1. Mn28Ni (I-43m): r²SCAN unit cell volume 814.3 Å³, number of atoms in the cell 58
2. KCr(TeO₃)₂ (R3): r2SCAN+U unit cell volume (hexagonal axes) 480.9 Å³, number of formula units Z 3
3. BaHF₃ (Pna2₁): PBE conventional cell volume (Z = 4) 332.2 Å³
4. CuAgAl₂O₄ (P2/m): HSE06 volume of the unit cell 83.94 Å³, number of formula units Z 1